Crystal & Space group & Functional & Result \\
\hline
Ta$_{3}$Ge$_{4}$Si$_{2}$ & C222, no. 21 & DFT-PBEsol & unit cell volume (Z = 2) 275.4 Å³; volume per atom 15.30 Å³ \\
RbZn$_{3}$Sb$_{3}$ & Pm$\bar{3}$n, no. 223 & r2SCAN+rVV10 & unit cell volume (14 atoms) 412.3 Å³ \\